First-principles data

Formula & Space group & Method & Remark & Result \\
\hline
MnFePt6 intermetallic & No. 123 & PBE & - & net magnetic moment 8.86 μB per formula unit \\
silver zinc aluminum selenide AgZn2AlSe4 & No. 121 & HSE06 & - & magnetic moment 0.00 μB per formula unit \\
europium ruthenium arsenide EuRu2As2 & No. 139 & r2SCAN & - & magnetic moment 6.90 μB/formula unit \\
Rb2LaSbSe4 & No. 8 & r2SCAN & - & total magnetic moment 0.00 μB/formula unit \\
sodium zinc oxide Na2ZnO2 & No. 14 & r2SCAN & - & net magnetic moment 0.00 μB per formula unit \\
VCrMnGe & F-43m & WC & doubtful: differences from other cells or methods may come from unequal k-meshes, smearings or other settings & net moment per formula unit 1.82 μB \\
bismuth indium sulfide BiInS2 & No. 166 & r2SCAN & - & net magnetic moment 0.00 μB/formula unit \\
Cs2CdBeAu2Te4 & No. 21 & r2SCANh & - & magnetic moment 0.00 μB per formula unit \\
chromium vanadium tantalum oxide CrV4TaO12 & No. 65 & PBE & another spin order may be lower & total magnetization per formula unit 7.00 Bohr magnetons \\
Pb4Al6O13 & I-43m & r2SCAN & - & magnetic moment 0.00 μB/formula unit \\
iron niobium oxide FeNb2O7 & No. 1 & r2SCAN+U+rVV10 & - & total magnetic moment 0.00 μB per formula unit \\
rhenium nickel silicide ReNi2Si & No. 225 & rSCAN & doubtful; another spin order may be lower & total spin moment 1.28 μB/formula unit \\
TbDy2O3Cl3 & No. 67 & PBE & 4f moments left out & total spin moment 0.00 μB/formula unit \\
Mn2Fe2HfZrSi4 & No. 21 & SOGGA & another spin order may be lower & magnetic moment 7.68 μB/formula unit \\
sodium nickel oxide NaNi3O6 & No. 12 & r2SCAN+U & the magnetic order is undecided & net magnetic moment 1.0 μB per formula unit \\
Zr2Ga intermetallic & No. 140 & rVV10 & - & total spin moment per formula unit 0.00 μB \\
mercury beryllium telluride Hg3BeTe4 & No. 215 & r2SCAN+rVV10 & - & total magnetization per formula unit 0.00 Bohr magnetons \\
LaAsP4 & No. 11 & r2SCAN+rVV10 & - & net moment per formula unit 0.00 μB \\
barium nickel oxide BaNi3O4 & No. 65 & PBEsol & another spin order may be lower & magnetic moment 1.67 μB per formula unit \\
FeNi5 intermetallic & No. 189 & PBEsol & another spin order may be lower & total magnetic moment 5.72 μB/formula unit \\
Ca7Mg4VO12 & P3m1 & PBE0 & - & magnetic moment per formula unit 0.00 μB \\
calcium tantalum nitride Ca2TaN3 & No. 12 & PBE & - & total spin moment per formula unit 0.00 μB \\
vanadium rhenium osmium germanide VReOsGe & No. 216 & r2SCAN & - & net magnetic moment 0.00 μB per formula unit \\
U3O8 & P-31m & PBEsol & another spin order may be lower & net magnetic moment 2.00 μB per formula unit \\